Calculated properties

* Tl3NiMn2Cl9 (P-3m1, No. 164): r2SCAN+U energy above the ground-state hull 20 meV atom⁻¹, ρ_calc 4.99 g/cm³, ΔH_f (incl. SOC) -1.299 eV atom⁻¹
* RbAuSeS2 (C2/c, No. 15): r2SCAN+rVV10 energy above the ground-state hull 32 meV atom⁻¹, energy of cohesion 3.23 eV atom⁻¹, ρ_calc 5.14 g/cm³, ΔH_f (incl. SOC) -0.522 eV atom⁻¹